With HSE06, with the vacuum from r2SCAN+rVV10, we obtain for a (11-20)-oriented surface of NiInAsO6 [P312] a surface HSE06 ionization potential of 9.26 eV and an E_vac − EC (HSE06) of 6.28 eV.
With HSE06, with the vacuum from r2SCAN+rVV10, we obtain for a (001)-oriented surface of ZrSn5S12 [P2/m] a surface HSE06 ionization potential of 6.88 eV and an electron affinity χ of the lowest-energy surface calculated with HSE06 of 5.47 eV.
With HSE06, with the vacuum from r2SCAN+rVV10, we obtain for a (110)-oriented surface of CuBTe2 [I-42d] a surface HSE06 ionization potential of 4.87 eV and an electron affinity χ of the lowest-energy surface calculated with HSE06 of 3.08 eV.
Calculations on a (11-20)-oriented surface of GaNbN2 [R3m] with HSE06, with the vacuum from r2SCAN+rVV10 yield a surface HSE06 ionization potential of 3.85 eV and an electron affinity χ of the lowest-energy surface calculated with HSE06 of 3.08 eV.